Simulation summary

Task: estimate the PBEsol result for CdSnAs2 [Ama2].
Answer: conventional cell volume (32 atoms) 900.6 Å³ and volume per atom 28.14 Å³

Task: estimate the HSE06 result for strontium orthoplumbate [No. 14].
Answer: unit cell volume (Z = 4) 480.3 Å³ and volume per atom 17.15 Å³

Task: estimate the rVV10 result for alpha-KHF2 [I4/mcm].
Answer: unit cell volume 212.8 Å³ and number of formula units Z 4

Task: estimate the PBEsol result for indium aluminum phosphide (In3Al2P5) [No. 160].
Answer: conventional cell volume (hexagonal axes) 698.9 Å³ and number of formula units Z 3

Task: estimate the r²SCAN result for magnesium tantalum oxide (Mg2Ta2O5) [No. 12].
Answer: unit cell volume (72 atoms) 771.8 Å³

Task: estimate the r²SCAN result for intermetallic VCr4 [No. 87].
Answer: conventional cell volume (10 atoms) 129.4 Å³ and volume per atom 12.94 Å³

Q: What does r²SCAN give for MgLaAg2Zn2 [P-3m1]?
A: The unit cell volume is 125.5 Å³ and the number of formula units Z is 1.

Q: What does PBE+D3(BJ) give for indium(III) nitride?
A: The unit-cell volume (Z = 2) is 63.02 Å³.

Q: What does EAM (force field) give for intermetallic PtCo2Pd [No. 99]?
A: The cell volume V (4 atoms) is 51.85 Å³.

Q: What does PBE give for intermetallic ZrNbMn [No. 74]?
A: The conventional cell volume is 207.5 Å³ and the number of formula units Z is 4.

Q: What does r²SCAN give for TaBS [No. 164]?
A: The unit cell volume (Z = 2) is 87.66 Å³.

Task: estimate the r²SCAN result for Zn3Ge [I4/mmm].
Answer: unit cell volume (Z = 2) 124.3 Å³

Q: What does PBEsol give for intermetallic Sc2Pt3Zn [No. 164]?
A: The cell volume V (6 atoms) is 97.11 Å³ and the volume per atom is 16.18 Å³.

Task: estimate the PET-OMAD-S (machine-learned potential) result for intermetallic TaCuGa2 [No. 123].
Answer: volume of the conventional unit cell 57.80 Å³, number of atoms in the cell 4 and volume per atom 14.45 Å³

Q: What does rev-vdW-DF2 give for titanium platinum telluride (TiPtTe4) [No. 164]?
A: The cell volume V is 316.8 Å³, the number of atoms in the cell is 12 and the volume per atom is 26.40 Å³.

Task: estimate the MACE-MPA-0 (machine-learned potential) result for SnGeSi [No. 164].
Answer: cell volume V (Z = 2) 155.5 Å³